First-principles data

We ran hybrid DFT (HSE06) on C13H12O2 [P-1] and found that its computed smallest direct gap is 2.61 eV and its computed E_gap with SO coupling is 2.61 eV.
We ran hybrid DFT (HSE06) on HgCd2O3 [R-3m] and found that its computed smallest direct gap is 1.48 eV.